Li₄RhH₄ in I4/m, No. 87 by r2SCAN meta-GGA -> net magnetization 0.00 μB/atom
Rh₂TaGe in Cmcm, No. 63 by r2SCAN meta-GGA -> interband ε2 at 3 eV 23, interband ε2 at 5 eV 13
Lu/ZnS (110) interface by r2SCAN meta-GGA -> interfacial energy per unit area (γ_int) -2.60 J/m2
CaBi2O6 in P42/mnm, (001) surface, ending in half a plane of CaO2 over Bi by r2SCAN meta-GGA -> surface formation energy 1.06 J/m2
Li₂BaFeAlAs₂P in Pmmn, No. 59, double counting: fixed, bands: r2scan, kelvin: 600 by r2SCAN+DMFT at 600 K with a fixed double counting -> smaller of the magnetic-ion shares of the valence and conduction band edge states in DMFT, taken as 0 when no gap exists or a wide band sets it 0.00 %
Sc3Np(BO3)4 in C2 by r2SCAN meta-GGA -> hole mass 2° off the c-axis 13 m_e
TiMn4Co10Ga5 in R-3m by r2SCAN meta-GGA (remark: metallic, and in good metals electrons carry most of the heat) -> K/G 1.93, longitudinal wave velocity 6.04 km s⁻¹, shear sound velocity 3.34 km s⁻¹, average acoustic velocity 3.73 km s⁻¹, characteristic Debye temperature Θ 489 K, minimum phonon thermal conductivity 1.4 W/m·K
RbDySnCl₆ in P312, No. 149 by r2SCAN+rVV10 shifted to the HSE06 gap (remark: 4f levels left out) -> direct optical absorption onset E_onset at 1 μm⁻¹ 4.84 eV, calculated absorption onset relative to the band gap 0.05 eV, direct optical absorption onset E_onset at 10 μm⁻¹ 4.91 eV, direct absorption coefficient at 589 nm 0.00 per μm, theoretical maximum power conversion efficiency of a 0.5 μm thick solar cell from direct absorption 0.0 %
Na3Ce3InS8 in R-3m by r2SCAN+rVV10 -> In–S nearest-neighbor distance 2.68 Å, Ce–S nearest-neighbor distance 2.80 Å, Na–S nearest-neighbor distance 2.90 Å
HfTiCu in P4/mmm, No. 123 by r2SCAN meta-GGA -> average Bader charge of Hf 0.29 e, average Bader charge of Ti 0.91 e, average Bader charge of Cu -1.20 e
Ca2Ge in Pnma by DFT (PBE) -> formation energy per atom -0.62 eV per atom
VOCl, isolated sheet, biaxial in-plane strain ε = +2.4% by DFT-LDA -> mean density of states in a window of roughly ±0.2 eV centred on EF 0.825 states/eV per atom, spin polarization near EF 96.99 %, maximum spin magnetic moment on a single atom 1.859 μ_B, strain energy Es 10.09 meV/atom, mean in-plane stress (σxx + σyy)/2 (negative in compression) 3.569 N/m
Ba₂Mg₁₂Pt₇ in P-6, No. 174 by r2SCAN meta-GGA -> elastic stiffness constant C11 105 GPa, elastic stiffness constant C12 54.3 GPa, elastic stiffness constant C13 54.5 GPa, elastic stiffness constant C33 98.2 GPa, elastic stiffness constant C44 30.4 GPa
Pm-3m Sc₃InN (100) on a P6₃/mmc Re (10-10) substrate by r2SCAN+rVV10 -> ideal work of separation (W_sep) 3.60 J/m2, closest atomic contact across the interface 2.07 Å, work function of the film minus that of the substrate -1.42 eV
Cmcm YGe (010) on a Pa-3 PdSb₂ (100) substrate by r2SCAN+rVV10 -> ideal work of separation (W_sep) 1.61 J/m2, closest atomic contact across the interface 2.99 Å, work function of the film minus that of the substrate -1.99 eV
Pmc21 AlGaN2(100) [wurtzite (11-20)] on P-3m1 Pr2O3(01-11) by r2SCAN+rVV10 -> ideal work of separation (W_sep) 2.27 J/m2, closest atomic contact across the interface 1.82 Å, interface dipole Δ 1.43 eV